| Formula | Symmetry | Method | Surface energy γ of the lowest-energy face in its most stable termination [J m-2] | Work function Φ for the most stable facet and termination [eV] |
|---|---|---|---|---|
| cesium lanthanum iridium silicide CsLa3Ir3Si10 | Pmmn | r2SCAN | 0.03 | 1.33 |
| lanthanum manganese germanide LaMn2Ge2 | I4/mmm | r2SCAN | 0.92 | 3.98 |
| hafnium zirconium nitride Hf2Zr2N3 | C2/m | r2SCAN | 2.03 | 3.47 |
| VMoSi4 | P2 | r2SCAN | 2.05 | 4.74 |